DFT results

Task: estimate the r²SCAN result for Ca2LaS3 (space group P-3m1).
Answer: unit cell volume (Z = 1) 143.4 Å³